{"formula": "AgYO2", "sg": "C2/m", "xc": "MACE-MPA-0 (machine-learned potential)", "volume of the unit cell [Å³]": 137.7, "number of atoms in the cell": 8}